First-principles data

Within r2SCAN+U, LiNiVF7 (P-1) is found to have a theoretical density of 3.76 g/cm3 and an energy relative to the most stable decomposition products of 35 meV per atom.
Within GGA-PBEsol, LiMg2Pt2Ge2 (P-4m2) is found to have a heat of formation of -0.6 eV per atom.
Within GGA-PBE, alpha-Ti (P63/mmc) (remark: without LO-TO splitting) is found to have a top zone-centre optical mode of 184 cm-1.
Within GGA-PBEsol, CaCd (R-3m) is found to have a compression modulus of 36 GPa.
LiGeI3 (R3m) was studied in r2SCAN+D4, where its atomic volume equals 35 Å³ per atom.
Within GW (G0W0 from HSE06), K2PdI6 (Fm-3m) (start: HSE06) is found to have a calculated VBM–CBM gap of 1.0 eV.
zinc-blende CdSe (F-43m) was studied in HSE, where its calculated minimum direct band gap equals 1.52 eV. Measurements on it find a band gap of 1.7 eV (sphalerite, 300 K, direct).
CsKPt (Pnma) was studied in GGA-PBE, where its theoretical density equals 5.41 g/cm3, its energy relative to the most stable decomposition products equals 67 meV per atom and its atomization energy per atom equals 2.40 eV per atom.
Within r²SCAN, Li2PS3 (P-31m) is found to have a theoretical density of 2.22 g/cm3, an energy relative to the most stable decomposition products of -40 meV per atom and an atomization energy per atom of 3.59 eV per atom.
TiVMoC2 (R3m) was studied in GGA-PBEsol, where its lowest optical-branch frequency at the BZ center (negative for an imaginary mode) equals 156.3 cm-1, its phonon-limited basal-plane resistivity at room temperature equals 19.91 micro-ohm cm, its c-axis resistivity due to electron-phonon scattering at room temperature equals 19.14 micro-ohm cm, its EPC constant λ equals 0.331 and its average distance an electron travels between collisions at room temperature equals 7.589 nm.
Within r²SCAN, gersdorffite (NiAsS) (P213) (remark: the magnetic order is undecided) is found to have a maximum local magnetic moment of 0.36 μ_B, a volume magnetization μ_0M of 0.10 T, a spin polarization ratio at the Fermi energy (absolute value) of 27 % and a FM stabilisation energy against the most favourable competing order of 1 meV per magnetic atom.
Within r²SCAN, KNbS2 (P-6m2) is found to have a theoretical density of 4.04 g/cm3, an energy relative to the most stable decomposition products of -5 meV per atom and an atomization energy per atom of 4.69 eV per atom.
Within LDA, the (100) surface of Hf3ZrN4 (Imm2) (7.8 Å film) is found to have a nearest-neighbor distance averaged over all atoms of 2.135 Å, a geometric slab thickness excluding atomic radii of 6.202 Å and a shortest nearest-neighbor distance of 2.044 Å.
Within r2SCAN+U, NaBaVO4 (P21/c) is found to have a total magnetic moment per atom of 0.0 μ_B/atom.
GaAlP2 (P3m1) (+2% uniaxial strain along [0001], other dimensions held) was studied in GFN1-xTB (tight binding), where its E(ε) − E(0) equals 3.841 meV per atom and its uniaxial stress (tension positive) equals 2.751 GPa.
NaThAu2Ge2 (P-3m1) was studied in r²SCAN, where its atomic volume equals 22 Å³ per atom.
Cd5Zr2S4Cl10 (P-3m1) was studied in HSE06+D3, where its calculated VBM–CBM gap equals 2.1 eV.
Within r²SCAN, 3R-NbS2 is found to have a theoretical density of 4.20 g/cm3, an energy relative to the most stable decomposition products of -22 meV per atom, an atomization energy per atom of 5.33 eV per atom and a total density of states (TDOS) at E_F of 0.53 per eV per atom. In the lab, NbS2 (R3m) shows a density of 4.4 g/cm³ (rhombohedral, 298 K). In the lab, NbS2 (phase not stated) shows a cohesive energy of 5.68 eV per atom.
Within GGA-PBE, Th4C3O (Pm-3m) is found to have a theoretical density of 10.96 g/cm3, an energy relative to the most stable decomposition products of 21 meV per atom, an atomization energy per atom of 7.42 eV per atom and a total density of states (TDOS) at E_F of 0.59 per eV per atom.
Within r²SCAN, LiNi2AlO6 (C2/m) is found to have a theoretical density of 4.16 g/cm3, an energy relative to the most stable decomposition products of 38 meV per atom and an atomization energy per atom of 4.88 eV per atom.
Within r2SCAN+D3(BJ), a nanosheet of BiSb3Se2Te4 (Cm) (thickness of 2 layers) is found to have a cleaving energy of 0.3 J/m2.
Within r2SCAN+D4, (C3N3Cl3)(Cl2)3 (R3) is found to have a total magnetic moment per atom of 0.0 μ_B/atom.
Within r²SCAN, BaPt2Zn3 (P6/mmm) (non-spin-polarized) is found to have an atomic volume of 20 Å³ per atom.
Within HSE06+D3, HgIn2Se4 (P21/m) is found to have a total magnetic moment per atom of 0.0 μ_B/atom.